DFT results

Calculations on MnHf2Ge2 [C2/m] with r2SCAN yield a largest local spin moment inside an integration sphere of 3.00 Bohr magnetons.
With r2SCAN+rVV10, we obtain for PuCeTl2S4 [P2/m] a largest local spin moment inside an integration sphere of 4.72 Bohr magnetons.
With r2SCAN, we obtain for Co2ZnSn [Fm-3m] a largest local spin moment inside an integration sphere of 0.90 Bohr magnetons.
With r2SCAN, we obtain for Ni2PdPt6 [C2/m] a largest local spin moment inside an integration sphere of 1.24 Bohr magnetons.
Calculations on NbFeSr2O6 [P4/mmm] with r2SCAN+U yield a largest local spin moment inside an integration sphere of 3.97 Bohr magnetons.
With r2SCAN+U, we obtain for CaMoP2O8 [C2/m] a largest local spin moment inside an integration sphere of 1.10 Bohr magnetons.
Calculations on MgCoNiAl [F-43m] with r2SCAN yield a largest local spin moment inside an integration sphere of 1.18 Bohr magnetons.
With r2SCAN, we obtain for InVRh2 [P4/mmm] a largest local spin moment inside an integration sphere of 0.94 Bohr magnetons.
Calculations on CrTaHf [Imma] with r2SCAN yield a largest local spin moment inside an integration sphere of 2.17 Bohr magnetons, a mean spin-splitting energy over the uppermost 1 eV of the occupied bands of 0.145 eV, an average spin splitting in the lowest 1 eV of unoccupied states of 0.14 eV, a maximum spin polarisation of the current of 22 % and a ΔE (lowest non-altermagnetic order minus lowest altermagnetic order) of 7.3 meV per magnetic atom.
Calculations on La2MnIr4P3 [P-4m2] with r2SCAN yield a largest local spin moment inside an integration sphere of 3.33 Bohr magnetons.
With r2SCAN+rVV10, we obtain for Co2TeSeBr2 [Pmm2] a largest local spin moment inside an integration sphere of 0.57 Bohr magnetons.
Calculations on AlAu4Mn [C2/m] with r2SCAN yield a largest local spin moment inside an integration sphere of 4.18 Bohr magnetons.